First-principles data

Q: What does r2SCAN give for SnPbBaO3 in P21/m, monoclinic?
A: The unit cell volume is 282.8 Å³, the number of formula units Z is 2 and the volume per atom is 23.57 Å³.

Task: estimate the PET-MAD-S 1.6 (machine-learned potential) result for GeSi5 in Imm2, orthorhombic.
Answer: cell volume 246.7 Å³ and number of formula units Z 2

Task: estimate the PBEsol result for RhPd3La4 in Cm, monoclinic.
Answer: volume of the unit cell (Z = 2) 383.6 Å³

Task: estimate the r2SCAN result for TiLaSe3 in Cmcm, orthorhombic.
Answer: unit cell volume (Z = 4) 477.6 Å³

Task: estimate the PET-OMat-S (machine-learned potential) result for Zr4AgGa in I422.
Answer: conventional cell volume 252.1 Å³ and number of formula units Z 2

Task: estimate the MACE-MPA-0 (machine-learned potential) result for 10H-ZnS in P63mc, hexagonal.
Answer: unit cell volume 404.4 Å³ and number of atoms in the cell 20

Task: estimate the OFR2 result for Al2GaFe5 in I4/mmm, tetragonal.
Answer: conventional cell volume (Z = 2) 181.9 Å³

Task: estimate the PBEsol result for Cs3Bi2I6Cl3 in P-3m1.
Answer: unit cell volume (Z = 1) 576.9 Å³ and volume per atom 41.21 Å³